crystal & space group & method & net μ_spin (SOC) [μB per formula unit] \\
\hline
HfNi5 & P6/mmm, hexagonal & r2SCAN meta-GGA & 1.66 \\
Am6Mg7H26 & C2/m & r2SCAN meta-GGA & 41.14 \\
Rb4NaHg3F12 & Im-3m, cubic & r2SCAN meta-GGA & 0.86 \\
BiMn2ScO6 & R3, rhombohedral & r2SCAN+U & 8.00 \\
Ta4FeAs & P4/mcc & r2SCAN meta-GGA & 0.00 \\
Pd14AuSb & Amm2, orthorhombic & r2SCAN meta-GGA & 2.08 \\
Y4ZnTe & Pnma, orthorhombic & r2SCAN meta-GGA & 0.26 \\
Ba6Au2In & Immm & r2SCAN meta-GGA & 0.42 \\
Sc2HfNi9 & P6_3/mmc, hexagonal & r2SCAN meta-GGA & 0.46 \\
Ti5Ir3 & P6_3/mcm, hexagonal & r2SCAN meta-GGA & 0.81 \\
Y5NiBi2 & Pnma, orthorhombic & r2SCAN+rVV10 & 1.20 \\
La4Au3Sn & Pmm2, orthorhombic & r2SCAN meta-GGA & 0.15 \\
WNi2RhPt2 & Pmc2_1, orthorhombic & r2SCAN meta-GGA & 0.32 \\
Ca3Y2Sb3O14 & C2/m, monoclinic & r2SCAN meta-GGA & 1.00 \\
Ba4YPu3O12 & P-1, triclinic & r2SCAN+U & 2.83 \\
Cs3U2Ge2O11 & P21/c & r2SCAN+U & 0.94 \\
Ba6SbS4 & Cmcm & r2SCAN+rVV10 & 0.96 \\
Na3Ir2O6 & R-3, rhombohedral & r2SCAN meta-GGA & 0.71 \\